Computed values

We ran r2SCAN on Ba3Ta2MoO9 (P-3m1, trigonal) and found that its mean spins with what they induce (Mo) is 1.99 μB.
We ran r2SCAN on AgNi2S4 (Fd-3m, cubic) and found that its mean spins with what they induce (Ni) is 0.50 μB.
When Li2MnCl4 (Imma, orthorhombic) is calculated with r2SCAN+U, the mean spins with what they induce (Mn) is 5 μB.
When La2ScSn2 (P4/mbm, tetragonal) is calculated with r2SCAN, the mean spins with what they induce (Sc) is 0.54 μB.
We ran r2SCAN+rVV10 on C7H4CoO2S (C2/c, monoclinic) and found that its mean spins with what they induce (Co) is 3 μB.
When CsRu(SO4)2 (C2/m, monoclinic) is calculated with r2SCAN, the mean spins with what they induce (Ru) is 1 μB.
We ran r2SCAN on NbV2Sn (P4/mmm, tetragonal) (remark: The state that began with all its spins parallel has moments of quite other sizes, and lies 89 meV per spin above this order in r2SCAN, which is far more than in the model. So its spins don't follow the model, and none of these values can be relied on) and found that its mean spins with what they induce (V) is 1.56 μB.
When Tl2CuCl2F2 (Cmce, orthorhombic) is calculated with r2SCAN+U+rVV10, the mean spins with what they induce (Cu) is 1 μB.
When Cu10Mn2Sb4S13 (I-42m, tetragonal) is calculated with r2SCAN, the mean spins with what they induce (Mn) is 4.92 μB.
When MoCrGaC (P-6m2) is calculated with r2SCAN, the mean spins with what they induce (Cr) is 2.07 μB.
When BiFeSc2O6 (R3, rhombohedral) is calculated with r2SCAN+U, the mean spins with what they induce (Fe) is 5 μB.
When Ba2NiUO6 (Fm-3m) is calculated with r2SCAN+U, the mean spins with what they induce (Ni) is 2 μB.